DFT results

When GaNbC2 (P3m1) is calculated with revPBE, the cell volume (12 atoms) is 169.8 Å³. When Rh₂CuGe (Fm-3m, No. 225) is calculated with HSEsol+SOC, the unit-cell volume (16 atoms) is 202.4 Å³ and the volume per atom is 12.65 Å³.